Simulation summary

- tetragonal NiAu4 (space group I4/m, no. 87): AM05 unit cell volume 159.0 Å³, number of atoms in the cell 10
- AsGaSe2Te (space group R3m): PBE+D3(BJ) unit cell volume (hexagonal axes) 353.2 Å³, number of formula units Z 3, volume per atom 23.55 Å³
- monoclinic Mg2CdTeSe2 (space group P21, no. 4): WC unit cell volume 353.0 Å³, number of formula units Z 2
- Sn3Te2Se (space group P-3m1): r2SCAN+rVV10 unit cell volume (Z = 1) 179.4 Å³
- Mg4Mo2O9 (space group P-3c1): HSE unit cell volume 312.0 Å³, number of formula units Z 2, volume per atom 10.40 Å³
- tetragonal CuMgO2 (space group P4/mmm, no. 123): r2SCAN+rVV10 unit cell volume (4 atoms) 39.60 Å³
- tetragonal RaAcTl2 (space group P4/mmm, no. 123): r²SCAN unit cell volume (Z = 1) 154.4 Å³
- hexagonal RbICl2 (space group P63/mmc, no. 194): r2SCANh+SOC unit cell volume (Z = 2) 374.6 Å³, volume per atom 46.82 Å³